DFT results

Crystal & Symmetry & Functional & Resistivity rise at 300 K [% per K] & Resistivity at 77 K [μΩ cm] & Resistivity of 8nm wire along best of three axes at 300 K [μΩ cm] & Current weighted mean free path at 300 K [nm] & Drude lifetime at 300 K [fs] & Electronic thermal conductivity by Wiedemann Franz at 300 K [W/(m K)] \\
\hline
BaAuGa & P2_13 & DFT (r2SCAN) & 0.34 & 13 & 120 & 10 & 22 & 12 \\